SnGe7Si16S48 [C2, no. 5]; r2SCANh; cell volume V (Z = 2) 3305 Å³
K2ZrPd2 [P4/nmm, no. 129]; r²SCAN; cell volume V (Z = 2) 403.7 Å³
D023 ZrAl3 [I4/mmm, no. 139]; PBEsol; cell volume V 272.4 Å³; number of formula units Z 4
K2Sb4O11 [C2/m, no. 12]; r²SCAN; cell volume V (Z = 4) 1059 Å³
BaBi2Te2Se2 [R-3m, no. 166]; rev-vdW-DF2; cell volume V (hexagonal axes) 714.4 Å³; number of atoms in the cell 21
Mg2Ni3Si [R-3m, no. 166]; SevenNet-l3i5 (machine-learned potential); cell volume V (hexagonal axes, Z = 3) 238.3 Å³
Ru [Fm-3m, no. 225]; r2SCAN+rVV10; cell volume V (4 atoms) 53.91 Å³
MgAgGa2 [I4/mmm, no. 139]; r²SCAN; cell volume V (Z = 4) 281.9 Å³
Na5Ag3S4 [Pccm, no. 49]; r²SCAN; cell volume V (24 atoms) 550.6 Å³
Co2Ni5Rh [Pbam, no. 55]; r²SCAN; cell volume V 178.1 Å³; number of atoms in the cell 16
SrVZnF6 [P312, no. 149]; LDA; cell volume V (9 atoms) 122.6 Å³; volume per atom 13.62 Å³
GaSb3Se3Te3 [Pm, no. 6]; r2SCAN+rVV10; cell volume V 288.0 Å³; number of formula units Z 1
Cs2CdSnBr5Cl [Amm2]; PBE+D3; cell volume V 712.5 Å³; number of atoms in the cell 20; volume per atom 35.63 Å³
ScBN2 [P-6m2, no. 187]; LDA; cell volume V 50.92 Å³; number of atoms in the cell 4
zinc-blende ZnTe; PBEsol; cell volume V (8 atoms) 223.0 Å³
Sr2Ir3Ge5 [Ibam, no. 72]; r²SCAN; cell volume V 758.8 Å³; number of formula units Z 4
Zr5Cd2C3 [R-3m, no. 166]; LDA; cell volume V (hexagonal axes, 30 atoms) 492.5 Å³
Li2Cd3O4 [C2/m, no. 12]; r²SCAN; cell volume V 222.5 Å³; number of atoms in the cell 18; volume per atom 12.36 Å³
V4CrMn [P4/mmm, no. 123]; r²SCAN; cell volume V (6 atoms) 73.92 Å³
Ba2Ag2O5 [P4_2/m, no. 84]; r²SCAN; cell volume V 308.2 Å³; number of atoms in the cell 18; volume per atom 17.12 Å³
Ga2SbPAs2 [I-4m2, no. 119]; PET-OMat-S (machine-learned potential); cell volume V 312.6 Å³; number of formula units Z 2
hcp Mg; PBE+D3(BJ); cell volume V (2 atoms) 43.26 Å³; volume per atom 21.63 Å³
PbCl2-type BaF2; PBEsol; cell volume V 208.6 Å³; number of formula units Z 4
Na2TlInBr4 [P2/m, no. 10]; MACE-MPA-0 (machine-learned potential); cell volume V 265.4 Å³; number of formula units Z 1